First-principles data

Ni2PdIn (P4/mmm) / r2SCAN meta-GGA / conventional cell volume 55.37 Å³ / number of formula units Z 1